At the r2SCAN+rVV10 level, Cs5Sb2I2 in Cmce shows a 5p orbital population per I atom (occupied states) of 5.7 and an occupied I 5p band centre relative to E<sub>F</sub> of -3.58 eV.